Simulation summary

crystal & space group & functional & remark & result \\
\hline
WCoB & Pnma & r2SCAN+rVV10 & - & net magnetic moment 0.00 μB/formula unit \\
Zr5O3 & P-3c1 & DFT (r2SCAN) & - & total magnetic moment 0.00 μB per formula unit \\
MgCd2CuO4 & Cmmm & hybrid DFT (HSE06) & another spin order may be lower & total magnetic moment 1.00 μB/formula unit \\
SrTaBO5 & C2/c & hybrid DFT (HSE06) & - & net magnetic moment 0.00 μB/formula unit \\